DFT (r2SCAN) predicts that Cd2Yb (P6_3/mmc, no. 194) has a volume of the unit cell of 289.8 Å³, a number of formula units Z of 4 and a volume per atom of 24.15 Å³.
hybrid DFT (HSE06) gives F6Ra2Sr (Immm, no. 71) a volume of the unit cell (18 atoms) of 358.7 Å³ and a volume per atom of 19.93 Å³.
r2SCAN+rVV10 predicts that Br6CsPuY (P-31c, no. 163) has a volume of the unit cell of 738.2 Å³ and a number of atoms in the cell of 18.
DFT (r2SCAN) predicts that Os3Pu2Si (R-3m, no. 166) has a volume of the unit cell (hexagonal axes, Z = 3) of 314.1 Å³.